crystal & symmetry & system & functional & remark & result \\
\hline
rock-salt EuS & Fm-3m & - & r2SCAN+rVV10 & - & spectral position of the reflectivity minimum 570 nm; reflectance at the dip 13 % \\
BaLaCl5 & C2/c & - & hybrid DFT (HSE06) & - & calculated bandgap energy 5.50 eV \\
YBO2Se & Cmc21 & holes & r2SCAN with spin–orbit coupling & - & 300 K Seebeck coefficient when doped to 1e+18 carriers per cubic centimeter 530 μV K⁻¹; 300 K Seebeck coefficient when doped to 1e+19 carriers per cubic centimeter 332 μV K⁻¹; 300 K Seebeck coefficient when doped to 1e+20 carriers per cubic centimeter 138 μV K⁻¹; 300 K Seebeck coefficient when doped to 1e+21 carriers per cubic centimeter 13 μV K⁻¹ \\
Lu2NBr3 & C2/m, monoclinic & - & r2SCAN+rVV10 shifted to the HSE06 gap & - & direct absorption onset at α = 1 μm⁻¹ 3.61 eV; calculated absorption threshold measured from the band-gap energy 0.72 eV; direct absorption onset at α = 10 μm⁻¹ 5.05 eV; direct absorption coefficient at 589 nm 0.00 per μm; ideal solar conversion efficiency of a 0.5 micron thick PV cell without phonon-assisted absorption 1.1 % \\
Nd2FeCoO6 & P4/mmm, tetragonal & - & revTPSS & doubtful: the cells may be in different spin or electronic states, so their differences needn't come from the stated change & net magnetization 1.01 μB per atom \\
TiAs2O7 & C2/c & Ti on As's site, in the growth that favours it most & r2SCAN with HSE06 band edges & - & E_f(q = 0, EF = E_VBM) 2.69 eV; E_f(q = -1, EF = E_VBM) 3.78 eV \\
La2SnO2S3 & Pnma, orthorhombic & - & DFT (r2SCAN) & - & vibrational frequency with the highest IR intensity 274 cm⁻¹; band strength A of the most intense IR absorption 1419 km/mol; total intensity of the IR-active modes 5731 km/mol; frequency of the highest polar LO mode 519 cm⁻¹ \\
Rb2(OH)Br & P2_1/m, monoclinic & holes & HSE06 with spin–orbit coupling & - & 600 K Seebeck coefficient when doped to 1e+18 carriers per cubic centimeter 840 μV K⁻¹; 600 K Seebeck coefficient when doped to 1e+19 carriers per cubic centimeter 641 μV K⁻¹; 600 K Seebeck coefficient when doped to 1e+20 carriers per cubic centimeter 444 μV K⁻¹; 600 K Seebeck coefficient when doped to 1e+21 carriers per cubic centimeter 250 μV K⁻¹ \\